{"compound": "orthorhombic BaSi", "space_group": "Cmcm", "system": "electrons", "method": "HSE06 with spin–orbit coupling", "Seebeck coefficient at 900 K (doping 1e+18 per cm³) [μV/K]": -4, "Seebeck coefficient at 900 K (doping 1e+19 per cm³) [μV/K]": -4, "Seebeck coefficient at 900 K (doping 1e+20 per cm³) [μV/K]": -8, "Seebeck coefficient at 900 K (doping 1e+21 per cm³) [μV/K]": -39}
{"compound": "monoclinic Ag2SiS3", "space_group": "Cc", "system": "holes", "method": "r²SCAN with spin–orbit coupling", "Seebeck coefficient at 900 K (doping 1e+18 per cm³) [μV/K]": 802, "Seebeck coefficient at 900 K (doping 1e+19 per cm³) [μV/K]": 604, "Seebeck coefficient at 900 K (doping 1e+20 per cm³) [μV/K]": 405, "Seebeck coefficient at 900 K (doping 1e+21 per cm³) [μV/K]": 206}
{"compound": "tetragonal PdB2O4", "space_group": "I-42d", "system": "electrons", "method": "r²SCAN with spin–orbit coupling", "remark": "The undoped crystal's own electrons and holes change the coefficient by 10 μV/K or more up to 10¹⁸ per cm³ at 900 K, and the second set's often at heavier doping and lower temperature too. Those values hang on the gap, and on giving electrons and holes the same relaxation time. r2SCAN usually makes a gap too narrow. HSE06 gives these bands a gap of 2.92 eV", "Seebeck coefficient at 900 K (doping 1e+18 per cm³) [μV/K]": -652, "Seebeck coefficient at 900 K (doping 1e+19 per cm³) [μV/K]": -490, "Seebeck coefficient at 900 K (doping 1e+20 per cm³) [μV/K]": -294, "Seebeck coefficient at 900 K (doping 1e+21 per cm³) [μV/K]": -108}
{"compound": "cubic CaSiF6", "space_group": "Fm-3m", "system": "holes", "method": "HSE06 with spin–orbit coupling", "remark": "The holes are so heavy that they may hop rather than move in bands, which the calculation assumes", "Seebeck coefficient at 900 K (doping 1e+18 per cm³) [μV/K]": 915, "Seebeck coefficient at 900 K (doping 1e+19 per cm³) [μV/K]": 717, "Seebeck coefficient at 900 K (doping 1e+20 per cm³) [μV/K]": 518, "Seebeck coefficient at 900 K (doping 1e+21 per cm³) [μV/K]": 319}
{"compound": "pseudowollastonite-type SrSiO3", "system": "electrons", "method": "HSE06 with spin–orbit coupling", "Seebeck coefficient at 900 K (doping 1e+18 per cm³) [μV/K]": -538, "Seebeck coefficient at 900 K (doping 1e+19 per cm³) [μV/K]": -342, "Seebeck coefficient at 900 K (doping 1e+20 per cm³) [μV/K]": -159}
{"compound": "α′-Ga2S3", "space_group": "Cc", "system": "electrons", "method": "r²SCAN with spin–orbit coupling", "Seebeck coefficient at 900 K (doping 1e+18 per cm³) [μV/K]": -536, "Seebeck coefficient at 900 K (doping 1e+19 per cm³) [μV/K]": -344, "Seebeck coefficient at 900 K (doping 1e+20 per cm³) [μV/K]": -195, "Seebeck coefficient at 900 K (doping 1e+21 per cm³) [μV/K]": -97}
{"compound": "BaSr4S5", "space_group": "Immm", "system": "holes", "method": "HSE06 with spin–orbit coupling", "Seebeck coefficient at 900 K (doping 1e+18 per cm³) [μV/K]": 747, "Seebeck coefficient at 900 K (doping 1e+19 per cm³) [μV/K]": 549, "Seebeck coefficient at 900 K (doping 1e+20 per cm³) [μV/K]": 354, "Seebeck coefficient at 900 K (doping 1e+21 per cm³) [μV/K]": 173}
{"compound": "monoclinic Hf2ZrNiPd3As4", "space_group": "Pm", "system": "holes", "method": "r²SCAN with spin–orbit coupling", "remark": "The undoped crystal's own electrons and holes change the coefficient by 10 μV/K or more up to 10²⁰ per cm³ at 300 K, up to 10²¹ at 600 K and up to 10²¹ at 900 K, and the second set's often at heavier doping and lower temperature too. Those values, of which some even have their sign reversed, hang on the overlap, and on giving electrons and holes the same relaxation time. r2SCAN can close a real gap. HSE06 gives these bands no gap", "Seebeck coefficient at 900 K (doping 1e+18 per cm³) [μV/K]": -4, "Seebeck coefficient at 900 K (doping 1e+19 per cm³) [μV/K]": -3, "Seebeck coefficient at 900 K (doping 1e+20 per cm³) [μV/K]": 2, "Seebeck coefficient at 900 K (doping 1e+21 per cm³) [μV/K]": 32}
{"compound": "orthorhombic Y3InO6", "space_group": "Cmc2_1", "system": "electrons", "method": "r²SCAN with spin–orbit coupling", "Seebeck coefficient at 900 K (doping 1e+18 per cm³) [μV/K]": -549, "Seebeck coefficient at 900 K (doping 1e+19 per cm³) [μV/K]": -352, "Seebeck coefficient at 900 K (doping 1e+20 per cm³) [μV/K]": -169}
{"compound": "orthorhombic Na3NpO4(OH)2", "space_group": "Fdd2", "system": "holes", "method": "HSE06 with spin–orbit coupling", "Seebeck coefficient at 900 K (doping 1e+18 per cm³) [μV/K]": 780, "Seebeck coefficient at 900 K (doping 1e+19 per cm³) [μV/K]": 582, "Seebeck coefficient at 900 K (doping 1e+20 per cm³) [μV/K]": 383, "Seebeck coefficient at 900 K (doping 1e+21 per cm³) [μV/K]": 185}
{"compound": "BaPd(PO4)2", "space_group": "C2/m", "system": "holes", "method": "r²SCAN with spin–orbit coupling", "remark": "The undoped crystal's own electrons and holes change the coefficient by 10 μV/K or more up to 10¹⁸ per cm³ at 900 K, and the second set's often at heavier doping and lower temperature too. Those values hang on the gap, and on giving electrons and holes the same relaxation time. r2SCAN usually makes a gap too narrow. HSE06 gives these bands a gap of 2.62 eV", "Seebeck coefficient at 900 K (doping 1e+18 per cm³) [μV/K]": 600, "Seebeck coefficient at 900 K (doping 1e+19 per cm³) [μV/K]": 574, "Seebeck coefficient at 900 K (doping 1e+20 per cm³) [μV/K]": 378, "Seebeck coefficient at 900 K (doping 1e+21 per cm³) [μV/K]": 176}
{"compound": "orthorhombic KAsO2", "space_group": "Pbcm", "system": "electrons", "method": "r²SCAN with spin–orbit coupling", "Seebeck coefficient at 900 K (doping 1e+18 per cm³) [μV/K]": -832, "Seebeck coefficient at 900 K (doping 1e+19 per cm³) [μV/K]": -634, "Seebeck coefficient at 900 K (doping 1e+20 per cm³) [μV/K]": -436, "Seebeck coefficient at 900 K (doping 1e+21 per cm³) [μV/K]": -240}